Simulation summary

## CdAgPS4 (No. 82)
GGA-PBEsol results
enthalpy of formation: -0.35 eV/atom

## AlFe8Ta2Ti (No. 156), double counting: fixed, bands: pbesol, kelvin: 600
PBEsol+DMFT at 600 K with a fixed double counting results
relative DMFT spectral weight of the magnetic ions at the poorer gap edge (taken as 0 for no gap or a gap set by a wide band): 0.00 %

## In2GaAsBi2 (No. 119)
PET-MAD-S 1.6 (machine-learned potential) results
elastic stiffness constant C44: 29.73 GPa
Poisson's ratio (Voigt–Reuss–Hill average): 0.285
longitudinal wave speed c_L in a polycrystal: 3.276 km s⁻¹
polycrystalline transverse sound velocity: 1.797 km s⁻¹
θ_D^el: 186.3 K

## spinel Cr2MnS4 (No. 227), point defect V_S⁰, S-rich chemical potentials
r²SCAN results
formation energy E_f: 3.87 eV